DFT results

Calculations on RuRh2PtGa4 (space group R-3m) with DFT-r2SCAN yield an energy above the convex hull of 60 meV/atom, a cohesive energy of 4.88 eV atom⁻¹, an electronic density of states at the Fermi level N(EF) of 0.38 per eV per atom, a γ_bare of 7.20 mJ/(mol K²), a density ρ of 11.75 g/cm^3 and a formation energy per atom including spin-orbit coupling of -0.589 eV atom⁻¹. Calculations on ordered Cu3Sn0.5Si0.5 (space group Pmm2) with DFT-r2SCAN yield an energy above the convex hull of 59 meV/atom, a cohesive energy of 3.90 eV atom⁻¹, an electronic density of states at the Fermi level N(EF) of 0.24 per eV per atom, a γ_bare of 2.20 mJ/(mol K²), a density ρ of 8.51 g/cm^3 and a formation energy per atom including spin-orbit coupling of 0.009 eV atom⁻¹. With DFT-r2SCAN, we obtain for TiRhPt3 (space group C2/m) an energy above the convex hull of 75 meV/atom, a cohesive energy of 6.11 eV atom⁻¹, an electronic density of states at the Fermi level N(EF) of 0.86 per eV per atom, a γ_bare of 10.15 mJ/(mol K²), a density ρ of 16.43 g/cm^3 and a formation energy per atom including spin-orbit coupling of -0.661 eV atom⁻¹. With DFT-r2SCAN, we obtain for Sr2Pt4Si3Sb (space group P-4m2) an energy above the convex hull of 79 meV/atom, a cohesive energy of 5.18 eV atom⁻¹, an electronic density of states at the Fermi level N(EF) of 0.40 per eV per atom, a γ_bare of 9.5 mJ/(mol K²), a density ρ of 9.87 g/cm^3 and a formation energy per atom including spin-orbit coupling of -0.879 eV atom⁻¹. With DFT-r2SCAN, we obtain for CaPt4Si12 (space group Im-3) an energy above the convex hull of 95 meV/atom, a cohesive energy of 5.12 eV atom⁻¹, an electronic density of states at the Fermi level N(EF) of 0.51 per eV per atom, a γ_bare of 20.4 mJ/(mol K²), a density ρ of 6.57 g/cm^3 and a formation energy per atom including spin-orbit coupling of -0.369 eV atom⁻¹. With DFT-r2SCAN, we obtain for La4Ni2Pd (space group Cc) an energy above the convex hull of 37 meV/atom, a cohesive energy of 4.53 eV atom⁻¹, an electronic density of states at the Fermi level N(EF) of 0.78 per eV per atom, a γ_bare of 12.81 mJ/(mol K²) and a density ρ of 7.22 g/cm^3. With DFT-r2SCAN, we obtain for CaAu5Si2 (space group Immm) an energy above the convex hull of 38 meV/atom, a cohesive energy of 3.89 eV atom⁻¹, an electronic density of states at the Fermi level N(EF) of 0.29 per eV per atom, a γ_bare of 5.36 mJ/(mol K²), a density ρ of 11.79 g/cm^3 and a formation energy per atom including spin-orbit coupling of -0.341 eV atom⁻¹. Calculations on Y4SiS3 (space group Pm-3m) with DFT-r2SCAN yield an energy above the convex hull of 11 meV/atom, a cohesive energy of 5.74 eV atom⁻¹, an electronic density of states at the Fermi level N(EF) of 0.30 per eV per atom, a γ_bare of 5.76 mJ/(mol K²) and a density ρ of 4.50 g/cm^3. With DFT-r2SCAN, we obtain for La3CoSi2 (space group Pnma) an energy above the convex hull of 29 meV/atom, a cohesive energy of 4.90 eV atom⁻¹, an electronic density of states at the Fermi level N(EF) of 0.37 per eV per atom, a γ_bare of 5.16 mJ/(mol K²) and a density ρ of 5.78 g/cm^3. With DFT-r2SCAN, we obtain for Y2Rh5SiB2 (space group P4/mbm) an energy above the convex hull of 42 meV/atom, a cohesive energy of 6.12 eV atom⁻¹, an electronic density of states at the Fermi level N(EF) of 0.19 per eV per atom, a γ_bare of 4.5 mJ/(mol K²) and a density ρ of 8.88 g/cm^3. With DFT-r2SCAN, we obtain for Hf5Ti2In5 (space group C2/m) an energy above the convex hull of 51 meV/atom, a cohesive energy of 4.63 eV atom⁻¹, an electronic density of states at the Fermi level N(EF) of 0.48 per eV per atom, a γ_bare of 13.6 mJ/(mol K²), a density ρ of 10.27 g/cm^3 and a formation energy per atom including spin-orbit coupling of -0.199 eV atom⁻¹. With DFT-r2SCAN, we obtain for Cs3Ag2F7 (space group I4/mmm) an energy above the convex hull of 14 meV/atom, a cohesive energy of 3.37 eV atom⁻¹, an electronic density of states at the Fermi level N(EF) of 0.24 per eV per atom, a γ_bare of 6.8 mJ/(mol K²) and a density ρ of 5.38 g/cm^3.